First-principles data

Calculations on Fe5Pt [Cmmm] with r2SCAN meta-GGA yield a colour CIELAB (L*) of 80, a colour CIELAB (a*) of -2, a colour CIELAB (b*) of 5 and a colour CIELAB (C*) of 5.

Calculations on a (001) slab of CrB-type tantalum monoboride (outermost layer TaB, subsurface TaB) with r2SCAN meta-GGA yield a work function of 3.60 eV. Experimentally, TaB (Cmcm) has a work function of 2.9 eV.

Calculations on ordered AlP0.25Sb0.75 [P-4m2] with r2SCAN meta-GGA yield a density of 3.878 g/cm³, a mean distance to the nearest neighbour of 2.577 Å, a lattice constant a of 4.245 Å, a lattice constant c of 11.98 Å and a mean distance from the Al site to its 4 nearest neighbours of 2.600 Å.

Calculations on AuTiZn [P-3m1] (with the lattice vectors of TiRhZn) with HSE06 hybrid DFT yield a density of states within about 0.2 eV of the Fermi level of 0.392 states/eV per atom.